formula & symmetry & functional & result \\
\hline
BiPd$_5$Se$_2$ & No. 139 & r2SCAN+rVV10 & layer strain when freed 0.0 %; layer spacing in the crystal 8.74 Å; shortest contact between layers 3.62 Å \\
VBaTeO$_6$ & No. 163 & r²SCAN & magnetic moment 0.0 μB per atom \\